Computed values

Crystal  Space group  Theory  T_c (μ* = 0.10) [K]  T_c (μ* = 0.16) [K]
Pd3RuSc4  #123  r2SCAN meta-GGA  0.00  0.00
V6YGe6  #191  r2SCAN meta-GGA  0.00  0.00
Ru3YB2  #191  r2SCAN meta-GGA  4.7  2.3